First-principles data

r²SCAN+rVV10 gives monoclinic Cs₃SmP₂S₈ (P2₁/c) a NN P–S separation of 2.01 angstrom, a NN Sm–S separation of 2.84 angstrom and a NN Cs–S separation of 3.42 angstrom.